First-principles data

crystal; space group; theory; remark; result
Co4 Pd1 Pt2 Rh1; P2/m; WC; another spin order may be lower; magnetic moment 8.78 μB/formula unit
Cu1 Sb1 Ti1; Cmcm; r2SCAN+rVV10; -; magnetic moment 0.00 μB per formula unit
Cu1 Pt4 Ti3; Pmma; r2SCAN meta-GGA; -; net moment 0.00 μB/formula unit
In1 La3 Si1 Te7; P63; r2SCAN meta-GGA; -; M_tot 0.00 μB per formula unit
diiron phosphide; P-62m; LAK; in its own antiferromagnetic order; total spin moment 0.00 μB per formula unit
As1 Mn2 Te1; Pna21; r2SCAN meta-GGA; -; net moment 9.0 μB/formula unit
Co1 Ni1 Si2 V2; P-4m2; AM05; doubtful; magnetic moment per formula unit 0.01 μB
aluminum potassium sulfate; R-3; HSE06 hybrid DFT; -; magnetic moment 0.00 μB per formula unit
Ge1 Ir3 Mg2; R-3m; GGA-PBEsol; -; M_tot 0.00 μB per formula unit
Ag1 Mo3 Te3; P63/m; r2SCAN meta-GGA; -; net moment 0.00 μB/formula unit
Mo2 O6 V1; P42/mnm; r2SCAN+rVV10; -; M_tot 0.00 μB per formula unit
Cu1 I1 Sb1; R-3m; r2SCAN+rVV10; -; total magnetic moment 0.00 μB per formula unit
La4 O24 Pb4 Ti7; P-43m; r2SCANh; -; magnetic moment per formula unit 0.00 μB
Ac1 O6 Sr1 Tc1 V1; P21/m; r2SCAN meta-GGA; -; magnetic moment per formula unit 1.0 μB
magnesioferrite (magnesium ferrite); -; r2SCAN meta-GGA; not the ground state; magnetic moment 10.00 μB per formula unit
Al1 Gd1 Pd1 Zn2; Imm2; BEEF-vdW; another spin order may be lower; total spin moment 7.08 μB/formula unit